Q: What does HSE06 + SOC give for holes in MgHfNi2Bi2 (I-42d)?
A: The highest power factor over relaxation time (300 K) is 4.3 ×10¹⁰ W/(m K² s), the highest power factor over relaxation time (600 K) is 15 ×10¹⁰ W/(m K² s) and the highest power factor over relaxation time (900 K) is 30 ×10¹⁰ W/(m K² s).

Q: What does r2SCAN meta-GGA give for P1 S3 Sc8 Se3 (R-3m)?
A: The unscreened plasma energy of free electrons is 2.64 eV, the least unscreened plasma energy over polarisations is 1.95 eV, the lowest plasmon is 18.40 eV, the plasmonic quality −ε1/ε2 at 633 nm is 0.52, the sunlight absorbed by an opaque piece is 47 % and the daylight through a 10 nm film is 55 %.

Task: estimate the HSE06 hybrid DFT result for Ag1 Ga1 Ge1 Se4 (110) (I-4) (terminated by half a layer of Se, with Ge beneath, from the bulk band edges).
Answer: surface electron affinity 4.0 eV

Task: estimate the r2SCAN meta-GGA result for Cd1 O8 Te1 Zr2 (Cmmm).
Answer: energy above hull 32 meV/atom, cohesive energy 5.55 eV/atom, density 6.01 g/cm³ and formation energy with spin-orbit coupling -2.428 eV/atom

Task: estimate the SCAN+rVV10 result for AgCu2SnSe4 (silver copper tin selenide) (I-42m).
Answer: density of states within about 0.2 eV of the Fermi level 0.562 states/eV per atom

Q: What does DFT (PBEsol) give for the (10-11) surface of RaAs2O6 (P-31m) (7.0 Å film)?
A: The surface energy is 0.4 J/m2.

Q: What does SCAN give for ordered Mg0.5Zn0.25Cd0.25O (P1) (Cm ordered phase) (remark: doubtful: it includes the strain energy of another functional's geometry)?
A: The energy relative to the C2/m order is 3.355 meV/atom.

Q: What does DFT (PBEsol) give for Al5GeP4 (I-4)?
A: The energy of formation is -0.3 eV/atom.

Q: What does r²SCAN+rVV10 shifted to the HSE06 gap give for C28H26N4O6 (P-1)?
A: The refractive index at 589 nm (at 48° from a) is 1.56, the refractive index at 589 nm (at 19° from b) is 1.70 and the refractive index at 589 nm (at 41° from c) is 2.35.

Q: What does r2SCAN meta-GGA give for the La-Au compound LaAu (Cmcm)?
A: The interband ε2 (0.5 eV) is 73, the interband ε2 (0.75 eV) is 43, the interband ε2 (1 eV) is 32, the interband ε2 (1.25 eV) is 27, the interband ε2 (1.5 eV) is 20 and the interband ε2 (2 eV) is 12.

Task: estimate the r2SCAN meta-GGA result for KLiPO3F·H2O (P21/c) (at 300 K).
Answer: lattice thermal conductivity within one 100 nm grain (b) 1.2 W/(m K) and lattice thermal conductivity within one 100 nm grain (c) 1.1 W/(m K)

Task: estimate the r²SCAN shifted to the HSE06 gap result for skutterudite Rh2Ge3Se3.
Answer: refractive index at long wavelengths 3.84, electronic permittivity 14.7, refractive index at 589 nm 4.75, birefringence at long wavelengths 0.024, birefringence at 589 nm 0.148 and onset of direct absorption at 1 per μm 1.07 eV

Q: What does r2SCAN meta-GGA give for YScAs2 (yttrium scandium arsenide) (P4/mmm)?
A: The permittivity at 633 nm (ε1) is 8.5 and the permittivity at 633 nm (ε2) is 13.

Task: estimate the r2SCAN meta-GGA result for the V-Ir compound VIr3 (Pmmn).
Answer: nearest neighbours (Ir–Ir) 2.66 Å and nearest neighbours (V–Ir) 2.66 Å

Task: estimate the r2SCAN meta-GGA result for the H-terminated diamond(111)/Rh interface.
Answer: interface energy 1.39 J/m²

Q: What does r²SCAN+rVV10 give for Bi1 S3 Sb1 (Pnma)?
A: The gap slope with pressure is -75.4 meV/GPa, the computed gap slope with log volume is 2.08 eV, the computed least direct gap slope with log volume is 3.03 eV and the hydrostatic bulk modulus is 27.6 GPa.

Task: estimate the r2SCAN meta-GGA result for Sc5Ga2Te2 (scandium gallium telluride) (Cmce).
Answer: field gradient Vzz (Ga) 4.72 ×10²¹ V/m², field gradient's asymmetry (Ga) 0.07, quadrupole coupling size (Ga) 19.5 MHz, highest NQR line (Ga) 9.77 MHz, field gradient Vzz (Te) -3.63 ×10²¹ V/m² and field gradient's asymmetry (Te) 0.45

Q: What does r2SCAN meta-GGA give for the (001) surface of Zn2GeAs4 (Pnma)?
A: The surface ionization energy is 5.1 eV.

Task: estimate the vdW-DF2 result for Al1 Cr3 Mn1 Se8 Zn1 (R3m).
Answer: computed band gap 0.3 eV

Task: estimate the r²SCAN+rVV10 result for La3InSe2 (lanthanum indium selenide) (Immm).
Answer: mean Bader charge (La) 1.50 e, mean Bader charge (In) -1.59 e and mean Bader charge (Se) -1.46 e

Q: What does r2SCAN meta-GGA give for Zr3Mn8Al (Cm)?
A: The magnetisation is 0.007 T and the spin polarisation at Fermi level is -4 %.

Q: What does r²SCAN+U shifted to the HSE06 gap give for CuMnTaO6 (copper manganese tantalum oxide) (P42nm)?
A: The refractive index at long wavelengths is 2.82, the electronic permittivity is 7.96, the refractive index at 589 nm is 3.62, the birefringence at long wavelengths is 0.023, the birefringence at 589 nm is 0.307 and the onset of direct absorption at 1 per μm is 2.16 eV.

Task: estimate the r2SCAN meta-GGA result for a (11-24)-oriented surface of manganese monogermanide (MnGe) (P63/mmc).
Answer: surface energy 1.3 J/m2

Task: estimate the HSE06 + SOC result for holes in the valence band of ordered CuGa0.5Al0.5Te2 (I-4).
Answer: Seebeck coefficient at 300 K (doping 1e+18 per cm³) 439 μV/K, Seebeck coefficient at 300 K (doping 1e+19 per cm³) 248 μV/K, Seebeck coefficient at 300 K (doping 1e+20 per cm³) 93 μV/K and Seebeck coefficient at 300 K (doping 1e+21 per cm³) 32 μV/K

Task: estimate the r2SCAN meta-GGA result for Cs2PtU3O12 (cesium platinum uranium oxide) (R-3m).
Answer: energy above hull 0.0 meV/atom, cohesive energy 5.89 eV/atom, density 7.00 g/cm³ and formation energy with spin-orbit coupling -2.746 eV/atom

Q: What does r²SCAN+rVV10 give for Li3LaTe3 (R-3)?
A: The rms displacement at 298 K (Li, c) is 0.149 Å, the rms displacement at 298 K (Li, perpendicular to c) is 0.156 Å, the rms displacement at 298 K (La, c) is 0.103 Å, the rms displacement at 298 K (La, perpendicular to c) is 0.106 Å, the rms displacement at 298 K (Te, c) is 0.117 Å and the rms displacement at 298 K (Te, perpendicular to c) is 0.120 Å.

Q: What does r2SCAN meta-GGA give for NaCa3RuO6 (sodium calcium ruthenium oxide) (R-3c)?
A: The volume is 12 Å³/atom.

Task: estimate the r2SCAN meta-GGA result for the Ir-Zn-Al-Ga compound Ir6Zn3Al2Ga (Immm).
Answer: density of states within about 0.4 eV of the Fermi level 0.266 states/eV per atom, highest zone-centre vibration of the computed cell 329.3 cm⁻¹ and energy of mixing from Ir2ZnGa and Ir2ZnAl in the Fm-3m structure -1.623 meV/atom

Q: What does r²SCAN+rVV10 with HSE06 band edges give for F-43m GaAs(110) on Fddd InOF(100)?
A: The valence offset (film less substrate) is 3.14 eV and the conduction offset (film less substrate) is 1.30 eV.

Task: estimate the r2SCAN meta-GGA result for iridium(VI) oxide (IrO3) (R-3c).
Answer: volume 11 Å³/atom

Task: estimate the r2SCAN meta-GGA result for LiClO4·3H2O (P63mc).
Answer: refractive indices for light polarised (across c) 1.522 and refractive indices for light polarised (along c) 1.474
In the lab, LiClO4·3H2O (P63mc) shows a refractive index of 1.482 (H4_18, at 589 nm, in the basal plane) and a refractive index of 1.4384 (hexagonal, single crystal, at 589 nm, along c, 298 K).

Task: estimate the r²SCAN+rVV10 result for Cs2BaHgBr6 (cesium barium mercury bromide) (P21/c).
Answer: mean Bader charge (Cs) 0.86 e, mean Bader charge (Ba) 1.54 e, mean Bader charge (Hg) 0.82 e and mean Bader charge (Br) -0.68 e